DFT results

- EuMn7O12 (space group Im-3): r2SCAN+U reflectivity (450 nm) 13 %, reflectivity (550 nm) 12 %, reflectivity (633 nm) 12 %, reflectivity (650 nm) 13 %
- Sc3Zn9Ga2 (space group Immm): r2SCAN meta-GGA reflectivity (450 nm) 49 %, reflectivity (550 nm) 54 %, reflectivity (633 nm) 56 %, reflectivity (650 nm) 57 %
- BaLa3 (space group P4/mmm): r2SCAN meta-GGA reflectivity (450 nm) 65 %, reflectivity (550 nm) 63 %, reflectivity (633 nm) 65 %, reflectivity (650 nm) 65 %
- Ca3MgGa2 (space group P4/mmm): r2SCAN meta-GGA reflectivity (450 nm) 58 %, reflectivity (550 nm) 65 %, reflectivity (633 nm) 63 %, reflectivity (650 nm) 64 %
- Ta2GeB (space group P6_3/mmc): r2SCAN meta-GGA reflectivity (450 nm) 49 %, reflectivity (550 nm) 44 %, reflectivity (633 nm) 49 %, reflectivity (650 nm) 49 %
- Ba4Pt2Au5 (space group P2/m): r2SCAN meta-GGA reflectivity (450 nm) 37 %, reflectivity (550 nm) 39 %, reflectivity (633 nm) 41 %, reflectivity (650 nm) 41 %
- Sc2MgPt (space group P4/mmm): r2SCAN meta-GGA reflectivity (450 nm) 42 %, reflectivity (550 nm) 50 %, reflectivity (633 nm) 56 %, reflectivity (650 nm) 57 %
- TiMo2Cr (space group F-43m): r2SCAN meta-GGA reflectivity (450 nm) 57 %, reflectivity (550 nm) 60 %, reflectivity (633 nm) 60 %, reflectivity (650 nm) 61 %
- Ni3Zn2Ga2 (space group R-3m): r2SCAN meta-GGA reflectivity (450 nm) 37 %, reflectivity (550 nm) 57 %, reflectivity (633 nm) 66 %, reflectivity (650 nm) 68 %
- Ba2Ga3Al5 (space group Ibam): r2SCAN meta-GGA reflectivity (450 nm) 64 %, reflectivity (550 nm) 61 %, reflectivity (633 nm) 57 %, reflectivity (650 nm) 56 %
- Y2RhIn (space group P4/mmm): r2SCAN meta-GGA reflectivity (450 nm) 44 %, reflectivity (550 nm) 46 %, reflectivity (633 nm) 47 %, reflectivity (650 nm) 48 %
- Mg4Au3Zn (space group P4/mmm): r2SCAN meta-GGA reflectivity (450 nm) 87 %, reflectivity (550 nm) 88 %, reflectivity (633 nm) 89 %, reflectivity (650 nm) 89 %
- Pt3Au (space group R-3m): r2SCAN meta-GGA reflectivity (450 nm) 67 %, reflectivity (550 nm) 71 %, reflectivity (633 nm) 74 %, reflectivity (650 nm) 74 %
- PdTi2S4 (space group C2/m): r2SCAN meta-GGA reflectivity (450 nm) 31 %, reflectivity (550 nm) 41 %, reflectivity (633 nm) 42 %, reflectivity (650 nm) 42 %
- Pt2RhS6 (space group C2/m): r2SCAN+rVV10 reflectivity (450 nm) 41 %, reflectivity (550 nm) 37 %, reflectivity (633 nm) 38 %, reflectivity (650 nm) 38 %
- Zr6AuZn5 (space group Immm): r2SCAN meta-GGA reflectivity (450 nm) 50 %, reflectivity (550 nm) 54 %, reflectivity (633 nm) 54 %, reflectivity (650 nm) 53 %
- BiScS2 (space group P3m1): r2SCAN+rVV10 reflectivity (450 nm) 31 %, reflectivity (550 nm) 38 %, reflectivity (633 nm) 34 %, reflectivity (650 nm) 34 %
- Ba2Cu3Zn (space group Fmmm): r2SCAN meta-GGA reflectivity (450 nm) 48 %, reflectivity (550 nm) 56 %, reflectivity (633 nm) 60 %, reflectivity (650 nm) 61 %
- YAu2ZnGa2 (space group P-3m1): r2SCAN meta-GGA reflectivity (450 nm) 46 %, reflectivity (550 nm) 53 %, reflectivity (633 nm) 59 %, reflectivity (650 nm) 61 %
- Mg4AuGa3 (space group P4/mmm): r2SCAN meta-GGA reflectivity (450 nm) 60 %, reflectivity (550 nm) 90 %, reflectivity (633 nm) 93 %, reflectivity (650 nm) 93 %
- Hf2Ti2C3 (space group C2/m): r2SCAN meta-GGA reflectivity (450 nm) 43 %, reflectivity (550 nm) 42 %, reflectivity (633 nm) 42 %, reflectivity (650 nm) 43 %
- LaMgTl (space group P-62m): r2SCAN meta-GGA reflectivity (450 nm) 58 %, reflectivity (550 nm) 63 %, reflectivity (633 nm) 63 %, reflectivity (650 nm) 63 %
- Ta12P7 (space group P-6): r2SCAN meta-GGA reflectivity (450 nm) 53 %, reflectivity (550 nm) 55 %, reflectivity (633 nm) 60 %, reflectivity (650 nm) 60 %
- YNi2Al5 (space group Immm): r2SCAN meta-GGA reflectivity (450 nm) 59 %, reflectivity (550 nm) 60 %, reflectivity (633 nm) 57 %, reflectivity (650 nm) 56 %
- BaAg2Al3 (space group P6/mmm): r2SCAN meta-GGA reflectivity (450 nm) 51 %, reflectivity (550 nm) 63 %, reflectivity (633 nm) 64 %, reflectivity (650 nm) 64 %
- ZrMnCo2Ir2Al2 (space group P-4m2): r2SCAN meta-GGA reflectivity (450 nm) 48 %, reflectivity (550 nm) 51 %, reflectivity (633 nm) 48 %, reflectivity (650 nm) 48 %
- NiRuSi (space group Pnma): r2SCAN meta-GGA reflectivity (450 nm) 47 %, reflectivity (550 nm) 52 %, reflectivity (633 nm) 49 %, reflectivity (650 nm) 49 %
- LaAu2 (space group P6/mmm): r2SCAN meta-GGA reflectivity (450 nm) 48 %, reflectivity (550 nm) 47 %, reflectivity (633 nm) 64 %, reflectivity (650 nm) 68 %
- Ba2ZnGe2 (space group C2/m): r2SCAN meta-GGA reflectivity (450 nm) 51 %, reflectivity (550 nm) 51 %, reflectivity (633 nm) 50 %, reflectivity (650 nm) 50 %
- BaSr2Au4 (space group I-42d): r2SCAN meta-GGA reflectivity (450 nm) 32 %, reflectivity (550 nm) 25 %, reflectivity (633 nm) 25 %, reflectivity (650 nm) 29 %
- YCu2Al4 (space group Pnma): r2SCAN meta-GGA reflectivity (450 nm) 61 %, reflectivity (550 nm) 57 %, reflectivity (633 nm) 55 %, reflectivity (650 nm) 55 %
- YPd2Zn2 (space group I4/mmm): r2SCAN meta-GGA reflectivity (450 nm) 47 %, reflectivity (550 nm) 65 %, reflectivity (633 nm) 74 %, reflectivity (650 nm) 75 %